Simulation summary

| crystal | symmetry | system | theory | remark | result |
|---|---|---|---|---|---|
| CdGa4P4S | R3m, No. 160 | n-type conduction | HSE06 + spin-orbit coupling | - | Seebeck coefficient at 600 K and a carrier concentration of 1e+18 cm⁻³ -640 uV/K; Seebeck coefficient at 600 K and a carrier concentration of 1e+19 cm⁻³ -442 uV/K; Seebeck coefficient at 600 K and a carrier concentration of 1e+20 cm⁻³ -247 uV/K; Seebeck coefficient at 600 K and a carrier concentration of 1e+21 cm⁻³ -82 uV/K |
| ZnTa2N4 (zinc tantalum nitride) | Fd-3m, No. 227 | hole transport | r2SCAN + spin-orbit coupling | The undoped crystal's own electrons and holes change the coefficient by 10 μV/K or more up to 10¹⁸ per cm³ at 600 K and up to 10¹⁹ at 900 K, and the second set's often at heavier doping and lower temperature too. Those values, of which some even have their sign reversed, hang on the gap, and on giving electrons and holes the same relaxation time. r2SCAN usually makes a gap too narrow. HSE06 gives these bands a gap of 1.10 eV | Seebeck coefficient at 600 K and a carrier concentration of 1e+18 cm⁻³ 514 uV/K; Seebeck coefficient at 600 K and a carrier concentration of 1e+19 cm⁻³ 427 uV/K; Seebeck coefficient at 600 K and a carrier concentration of 1e+20 cm⁻³ 252 uV/K; Seebeck coefficient at 600 K and a carrier concentration of 1e+21 cm⁻³ 134 uV/K |
| C10H12O14Y2 | P-1, No. 2 | n-type conduction | HSE06 + spin-orbit coupling | The electrons are so heavy that they may hop rather than move in bands, which the calculation assumes | Seebeck coefficient at 600 K and a carrier concentration of 1e+18 cm⁻³ -748 uV/K; Seebeck coefficient at 600 K and a carrier concentration of 1e+19 cm⁻³ -550 uV/K; Seebeck coefficient at 600 K and a carrier concentration of 1e+20 cm⁻³ -350 uV/K; Seebeck coefficient at 600 K and a carrier concentration of 1e+21 cm⁻³ -136 uV/K |
| C12H8O14Sr2 | P-1, No. 2 | n-type conduction | HSE06 + spin-orbit coupling | The electrons are so heavy that they may hop rather than move in bands, which the calculation assumes | Seebeck coefficient at 600 K and a carrier concentration of 1e+18 cm⁻³ -730 uV/K; Seebeck coefficient at 600 K and a carrier concentration of 1e+19 cm⁻³ -532 uV/K; Seebeck coefficient at 600 K and a carrier concentration of 1e+20 cm⁻³ -332 uV/K; Seebeck coefficient at 600 K and a carrier concentration of 1e+21 cm⁻³ -119 uV/K |
| AlGaMgSeTe3 | P1, No. 1 | hole transport | r2SCAN + spin-orbit coupling | - | Seebeck coefficient at 600 K and a carrier concentration of 1e+18 cm⁻³ 647 uV/K; Seebeck coefficient at 600 K and a carrier concentration of 1e+19 cm⁻³ 450 uV/K; Seebeck coefficient at 600 K and a carrier concentration of 1e+20 cm⁻³ 266 uV/K; Seebeck coefficient at 600 K and a carrier concentration of 1e+21 cm⁻³ 121 uV/K |
| Bi2Sn2Se5 (bismuth tin selenide) | P-3m1, No. 164 | n-type conduction | r2SCAN + spin-orbit coupling | The undoped crystal's own electrons and holes change the coefficient by 10 μV/K or more up to 10¹⁹ per cm³ at 300 K, up to 10²⁰ at 600 K and up to 10²⁰ at 900 K, and the second set's often at heavier doping and lower temperature too. Those values, of which some even have their sign reversed, hang on the gap, and on giving electrons and holes the same relaxation time. r2SCAN usually makes a gap too narrow. HSE06 gives these bands a gap of 0.14 eV | Seebeck coefficient at 600 K and a carrier concentration of 1e+18 cm⁻³ 114 uV/K; Seebeck coefficient at 600 K and a carrier concentration of 1e+19 cm⁻³ 83 uV/K; Seebeck coefficient at 600 K and a carrier concentration of 1e+20 cm⁻³ -91 uV/K |
| AsCu3O4 | I-42m, No. 121 | n-type conduction | r2SCAN + spin-orbit coupling | The undoped crystal's own electrons and holes change the coefficient by 10 μV/K or more up to 10²⁰ per cm³ at 300 K, up to 10²¹ at 600 K and up to 10²¹ at 900 K, and the second set's often at heavier doping and lower temperature too. Those values hang on the overlap, and on giving electrons and holes the same relaxation time. r2SCAN can close a real gap. HSE06 gives these bands a gap of 0.39 eV | Seebeck coefficient at 600 K and a carrier concentration of 1e+18 cm⁻³ -49 uV/K; Seebeck coefficient at 600 K and a carrier concentration of 1e+19 cm⁻³ -49 uV/K; Seebeck coefficient at 600 K and a carrier concentration of 1e+20 cm⁻³ -51 uV/K; Seebeck coefficient at 600 K and a carrier concentration of 1e+21 cm⁻³ -54 uV/K |
| scheelite-type LuO4V | I41/a, No. 88 | n-type conduction | r2SCAN + spin-orbit coupling | - | Seebeck coefficient at 600 K and a carrier concentration of 1e+18 cm⁻³ -724 uV/K; Seebeck coefficient at 600 K and a carrier concentration of 1e+19 cm⁻³ -526 uV/K; Seebeck coefficient at 600 K and a carrier concentration of 1e+20 cm⁻³ -331 uV/K; Seebeck coefficient at 600 K and a carrier concentration of 1e+21 cm⁻³ -159 uV/K |
| Ba2V2O7 (barium vanadium oxide) | P-1, No. 2 | n-type conduction | HSE06 + spin-orbit coupling | The electrons are so heavy that they may hop rather than move in bands, which the calculation assumes | Seebeck coefficient at 600 K and a carrier concentration of 1e+18 cm⁻³ -790 uV/K; Seebeck coefficient at 600 K and a carrier concentration of 1e+19 cm⁻³ -591 uV/K; Seebeck coefficient at 600 K and a carrier concentration of 1e+20 cm⁻³ -393 uV/K; Seebeck coefficient at 600 K and a carrier concentration of 1e+21 cm⁻³ -194 uV/K |
| MgPtAu2O4 (magnesium platinum gold oxide) | P2/m, No. 10 | hole transport | HSE06 + spin-orbit coupling | - | Seebeck coefficient at 600 K and a carrier concentration of 1e+18 cm⁻³ 509 uV/K; Seebeck coefficient at 600 K and a carrier concentration of 1e+19 cm⁻³ 315 uV/K; Seebeck coefficient at 600 K and a carrier concentration of 1e+20 cm⁻³ 143 uV/K; Seebeck coefficient at 600 K and a carrier concentration of 1e+21 cm⁻³ 59 uV/K |
| B1 GaN | - | hole transport | HSE06 + spin-orbit coupling | - | Seebeck coefficient at 600 K and a carrier concentration of 1e+18 cm⁻³ 808 uV/K; Seebeck coefficient at 600 K and a carrier concentration of 1e+19 cm⁻³ 610 uV/K; Seebeck coefficient at 600 K and a carrier concentration of 1e+20 cm⁻³ 412 uV/K; Seebeck coefficient at 600 K and a carrier concentration of 1e+21 cm⁻³ 221 uV/K |
| CsCl-type BaTe | - | hole transport | r2SCAN + spin-orbit coupling | The undoped crystal's own electrons and holes change the coefficient by 10 μV/K or more up to 10¹⁸ per cm³ at 900 K, and the second set's often at heavier doping and lower temperature too. Those values hang on the gap, and on giving electrons and holes the same relaxation time. r2SCAN usually makes a gap too narrow. HSE06 gives these bands a gap of 1.42 eV | Seebeck coefficient at 600 K and a carrier concentration of 1e+18 cm⁻³ 602 uV/K; Seebeck coefficient at 600 K and a carrier concentration of 1e+19 cm⁻³ 405 uV/K; Seebeck coefficient at 600 K and a carrier concentration of 1e+20 cm⁻³ 221 uV/K; Seebeck coefficient at 600 K and a carrier concentration of 1e+21 cm⁻³ 91 uV/K |
| La4N4OSr | I4/m, No. 87 | hole transport | r2SCAN + spin-orbit coupling | The undoped crystal's own electrons and holes change the coefficient by 10 μV/K or more up to 10¹⁸ per cm³ at 600 K and up to 10¹⁹ at 900 K, and the second set's often at heavier doping and lower temperature too. Those values, of which some even have their sign reversed, hang on the gap, and on giving electrons and holes the same relaxation time. r2SCAN usually makes a gap too narrow. HSE06 gives these bands a gap of 1.31 eV | Seebeck coefficient at 600 K and a carrier concentration of 1e+18 cm⁻³ 669 uV/K; Seebeck coefficient at 600 K and a carrier concentration of 1e+19 cm⁻³ 526 uV/K; Seebeck coefficient at 600 K and a carrier concentration of 1e+20 cm⁻³ 329 uV/K; Seebeck coefficient at 600 K and a carrier concentration of 1e+21 cm⁻³ 142 uV/K |
| SrAg2MgF6 (strontium silver magnesium fluoride) | P21/c, No. 14 | hole transport | r2SCAN + spin-orbit coupling | The holes are so heavy that they may hop rather than move in bands, which the calculation assumes | Seebeck coefficient at 600 K and a carrier concentration of 1e+18 cm⁻³ 835 uV/K; Seebeck coefficient at 600 K and a carrier concentration of 1e+19 cm⁻³ 637 uV/K; Seebeck coefficient at 600 K and a carrier concentration of 1e+20 cm⁻³ 438 uV/K; Seebeck coefficient at 600 K and a carrier concentration of 1e+21 cm⁻³ 238 uV/K |
| HfO2 (hafnium oxide) | Pbca, No. 61 | hole transport | r2SCAN + spin-orbit coupling | - | Seebeck coefficient at 600 K and a carrier concentration of 1e+18 cm⁻³ 753 uV/K; Seebeck coefficient at 600 K and a carrier concentration of 1e+19 cm⁻³ 555 uV/K; Seebeck coefficient at 600 K and a carrier concentration of 1e+20 cm⁻³ 356 uV/K; Seebeck coefficient at 600 K and a carrier concentration of 1e+21 cm⁻³ 156 uV/K |
| Hg2O4S | P2/c, No. 13 | hole transport | HSE06 + spin-orbit coupling | - | Seebeck coefficient at 600 K and a carrier concentration of 1e+18 cm⁻³ 516 uV/K; Seebeck coefficient at 600 K and a carrier concentration of 1e+19 cm⁻³ 320 uV/K; Seebeck coefficient at 600 K and a carrier concentration of 1e+20 cm⁻³ 143 uV/K; Seebeck coefficient at 600 K and a carrier concentration of 1e+21 cm⁻³ 48 uV/K |